Computed values

compound & symmetry & method & result \\
\hline
V$_{2}$Al & Cmcm & DFT-HSE06 & density of states within about 0.2 eV of the Fermi level 0.557 states/eV per atom \\
Zr$_{2}$MoCu & Fm$\bar{3}$m & r2SCAN+rVV10+SOC & density of states within about 0.2 eV of the Fermi level 0.684 states/eV per atom; mean Fermi velocity 4.336 10⁵ m/s \\
In$_{3}$Au$_{2}$Sb$_{5}$ & C2/m & DFT-r2SCAN & density of states within about 0.2 eV of the Fermi level 0.483 states/eV per atom \\
Ca$_{4}$PdZn & P4/mmm & DFT-PBEsol & density of states within about 0.2 eV of the Fermi level 0.711 states/eV per atom; shear modulus (Hill average) 17.85 GPa; Young's modulus (Hill average) 44.71 GPa; elastic constant C11 63.84 GPa; elastic constant C12 15.91 GPa; elastic constant C13 17.72 GPa \\